Simulation summary

Formula	Symmetry	Method	Result
La4Au3Ge	Pmm2	r2SCAN	net magnetic moment μ 0.0 Bohr magnetons per atom
monoclinic Fe2S3 (iron sulfide)	C2/m	BLYP	density of states N(E) averaged over approximately E_F ± 0.2 eV 0.841 states/eV per atom; electron spin polarization in an energy window around E_F -41.58 %